Computed values

BeO (space group F-43m) | PBEsol+D3(BJ) | cell volume (Z = 4) 54.09 Å³
ordered Si<sub>0.5</sub>Ge<sub>0.5</sub> (space group I-4m2) | PBEsol | cell volume (4 atoms) 69.11 Å³
Fr<sub>6</sub>STe<sub>2</sub> (space group P-62m) | r2SCAN+rVV10 | volume of the conventional unit cell (Z = 1) 441.6 Å³ | volume per atom 49.07 Å³
C<sub>26</sub>H<sub>32</sub>N<sub>4</sub>NiO<sub>4</sub>P<sub>2</sub>S<sub>4</sub> (space group P-1) | r2SCAN+rVV10 | cell volume 760.7 Å³ | number of formula units Z 1 | volume per atom 10.42 Å³
Hf<sub>2</sub>OS (space group P-6m2) | PBE | unit-cell volume 58.10 Å³ | number of formula units Z 1
AsCu<sub>4</sub>N<sub>7</sub> (space group R3) | PBEsol | conventional cell volume (hexagonal axes, Z = 3) 390.0 Å³
GeTi (space group Cmcm) | r2SCAN+rVV10 | cell volume V (8 atoms) 142.0 Å³
In<sub>3</sub>Te<sub>2</sub>W (space group I4/mmm) | r2SCAN-L | unit cell volume 348.6 Å³ | number of formula units Z 2 | volume per atom 29.05 Å³
ordered Al<sub>0.5</sub>Ga<sub>0.5</sub>BP<sub>2</sub> (space group P-42m) | PBEsol | cell volume V (8 atoms) 124.7 Å³
Rb2SeBr4 (space group I4/mmm) | optB88-vdW | unit cell volume 515.8 Å³ | number of formula units Z 2 | volume per atom 36.85 Å³
Au<sub>4</sub>Ga<sub>3</sub>PdSr<sub>2</sub> (space group P-4m2) | r2SCAN | volume of the unit cell 213.8 Å³ | number of formula units Z 1 | volume per atom 21.38 Å³
Ag<sub>5</sub>Al (space group P-62m) | r2SCAN | cell volume (Z = 1) 101.1 Å³
BN<sub>3</sub>Zn<sub>3</sub> (space group P4/mmm) | PBEsol | cell volume V (Z = 1) 72.01 Å³
BiCa<sub>2</sub>O<sub>6</sub>Ti (space group Fm-3m) | SevenNet-0 (machine-learned potential) | volume of the conventional unit cell 558.6 Å³ | number of formula units Z 4 | volume per atom 13.97 Å³
CoFe<sub>7</sub> (space group I4/mmm) | PBEsol | volume of the conventional unit cell 175.1 Å³ | number of formula units Z 2 | volume per atom 10.94 Å³
S<sub>4</sub>Sn<sub>5</sub>Te (space group C2/m) | r2SCAN | unit cell volume 523.7 Å³ | number of formula units Z 2 | volume per atom 26.19 Å³
MgHgO2 (space group Pmn21) | PBEsol | unit cell volume 114.0 Å³ | number of atoms in the cell 8 | volume per atom 14.25 Å³
Cl<sub>8</sub>Mn<sub>7</sub> (space group R3m) | r2SCAN+rVV10 | volume of the conventional unit cell (hexagonal axes, Z = 3) 1012 Å³
K<sub>2</sub>LiS (space group P4/nmm) | PBEsol | unit cell volume (8 atoms) 254.6 Å³
Ag<sub>2</sub>HgS<sub>2</sub>Se<sub>2</sub>Sn (space group P1) | GAM | conventional cell volume 465.2 Å³ | number of formula units Z 2
CaPt2Au4 (space group I4/mmm) | r2SCAN | unit cell volume 259.7 Å³ | number of formula units Z 2
GeO<sub>4</sub>Ti (space group Immm) | MACE-MPA-0 (machine-learned potential) | unit cell volume 280.3 Å³ | number of atoms in the cell 24 | volume per atom 11.68 Å³
As<sub>4</sub>Hf<sub>3</sub>La (space group P6<sub>3</sub>/mmc) | r2SCAN+rVV10 | unit cell volume 347.4 Å³ | number of atoms in the cell 16
Mg<sub>2</sub>O<sub>3</sub>Zn (space group P-3m1) | r2SCAN | unit cell volume 56.64 Å³ | number of formula units Z 1 | volume per atom 9.440 Å³